Computed values

* orthorhombic CuZnPtO4 in Imma: r²SCAN shifted to the HSE06 gap refractive index at 589 nm (along a) 2.49, refractive index at 589 nm (along b) 2.57, refractive index at 589 nm (along c) 2.40
* orthorhombic Fe2ScOsO8 in Cmmm: r²SCAN+U shifted to the HSE06 gap refractive index at 589 nm (along a) 3.41, refractive index at 589 nm (along b) 3.63, refractive index at 589 nm (along c) 3.41
* Gd2Mo3O12 in P-421m: r²SCAN shifted to the HSE06 gap refractive index at 589 nm (across c) 1.95, refractive index at 589 nm (along c) 1.98; vs measured: Gd2Mo3O12 (phase not stated): refractive index = 1.848 (single crystal, at 633 nm, in the basal plane, mm2 phase), refractive index = 1.901 (single crystal, at 633 nm, along c, mm2 phase)
* orthorhombic LiCm2HO3 in Immm: r²SCAN shifted to the HSE06 gap refractive index at 589 nm (along a) 2.31, refractive index at 589 nm (along b) 2.27, refractive index at 589 nm (along c) 2.38
* trigonal InAlWO6 in P-31c: r²SCAN shifted to the HSE06 gap refractive index at 589 nm (across c) 2.22, refractive index at 589 nm (along c) 2.15
* orthorhombic ordered Cs0.5K0.5Au in Amm2: r²SCAN shifted to the HSE06 gap refractive index at 589 nm (along a) 3.25, refractive index at 589 nm (along b) 2.95, refractive index at 589 nm (along c) 2.59
* orthorhombic CaLaAgS3 in Pnma: r²SCAN shifted to the HSE06 gap refractive index at 589 nm (along a) 2.67, refractive index at 589 nm (along b) 2.66, refractive index at 589 nm (along c) 2.69
* orthorhombic CsScF4 in Cmcm: r²SCAN shifted to the HSE06 gap refractive index at 589 nm (along a) 1.46, refractive index at 589 nm (along b) 1.49, refractive index at 589 nm (along c) 1.46
* FeP3 in P-1: r²SCAN shifted to the HSE06 gap refractive index at 589 nm (at 33° from a) 4.11, refractive index at 589 nm (at 18° from c) 4.38, refractive index at 589 nm (at 37° from b) 4.41
* tetragonal Ga2SbTe4 in P4/nnc: r²SCAN+rVV10 shifted to the HSE06 gap refractive index at 589 nm (across c) 4.45, refractive index at 589 nm (along c) 3.99
* monoclinic Na2MnPd2O6 in C2/m: r²SCAN+U shifted to the HSE06 gap refractive index at 589 nm (at 16° from a) 1.70, refractive index at 589 nm (at 34° from c) 2.12, refractive index at 589 nm (at 3° from b) 2.99
* rhombohedral (CH6N3)(BF4) in R3m: r²SCAN+rVV10 shifted to the HSE06 gap refractive index at 589 nm (across c) 1.53, refractive index at 589 nm (along c) 1.39
* monoclinic ammonium heptafluoroprotactinate in P2_1/c: r²SCAN shifted to the HSE06 gap with spin–orbit coupling refractive index at 589 nm (along a) 1.55, refractive index at 589 nm (along c) 1.57, refractive index at 589 nm (along b) 1.58
* monoclinic Ba2MgIn2P4 in C2/m: r²SCAN+rVV10 shifted to the HSE06 gap refractive index at 589 nm (along b) 3.51, refractive index at 589 nm (at 25° from c) 3.53, refractive index at 589 nm (at 43° from a) 3.76
* CsYGe2Cl8 in P-1: r²SCAN+rVV10 shifted to the HSE06 gap refractive index at 589 nm (at 35° from a) 1.83, refractive index at 589 nm (at 18° from c) 1.88, refractive index at 589 nm (at 39° from b) 1.94
* trigonal KMgMoCl6 in P-31c: r²SCAN+U+rVV10 shifted to the HSE06 gap refractive index at 589 nm (across c) 1.80, refractive index at 589 nm (along c) 1.77
* CaSn4Se5 in Immm: r²SCAN+rVV10 shifted to the HSE06 gap refractive index at 589 nm (along a) 4.54, refractive index at 589 nm (along b) 4.88, refractive index at 589 nm (along c) 5.12
* trigonal Mg4Sb2O9 in P-3c1: r²SCAN shifted to the HSE06 gap refractive index at 589 nm (across c) 1.84, refractive index at 589 nm (along c) 1.82
* trigonal LaNiI in P-3m1: r²SCAN shifted to the HSE06 gap with spin–orbit coupling refractive index at 589 nm (across c) 1.92, refractive index at 589 nm (along c) 3.37
* triclinic NaMgMn2O4 in P-1: r²SCAN+U shifted to the HSE06 gap refractive index at 589 nm (at 51° from a) 1.86, refractive index at 589 nm (at 36° from b) 2.00, refractive index at 589 nm (at 39° from a) 2.07
* Rb3La3NpS8 in R-3m: r²SCAN+rVV10 shifted to the HSE06 gap refractive index at 589 nm (across c) 2.11, refractive index at 589 nm (along c) 1.97
* tetragonal CsNaHgTe2 in I-4m2: r²SCAN+rVV10 shifted to the HSE06 gap refractive index at 589 nm (across c) 3.28, refractive index at 589 nm (along c) 3.06
* monoclinic PmPuBr5 in P2_1/m: r²SCAN+rVV10 shifted to the HSE06 gap refractive index at 589 nm (at 33° from a) 1.92, refractive index at 589 nm (at 34° from c) 2.12, refractive index at 589 nm (along b) 2.32
* PdTcI6 in C2/m: r²SCAN+rVV10 shifted to the HSE06 gap refractive index at 589 nm (nearly perpendicular to the ab plane) 2.98, refractive index at 589 nm (along a) 3.11, refractive index at 589 nm (at 8° from b) 3.45